DFT results

crystal	symmetry	functional	result
Cs6PbBr8	R-3	r2SCAN+rVV10	volume of the conventional unit cell (hexagonal axes) 1937 Å³; number of atoms in the cell 45; volume per atom 43.05 Å³
cementite-type Pd3Si	-	PBE+D3	volume of the conventional unit cell (16 atoms) 228.2 Å³
cubic MgZr3	Pm-3n, cubic	r²SCAN	volume of the conventional unit cell 182.3 Å³; number of formula units Z 2
BaDy2CuO5	Pnma	HSEsol	volume of the conventional unit cell 475.6 Å³; number of formula units Z 4; volume per atom 13.21 Å³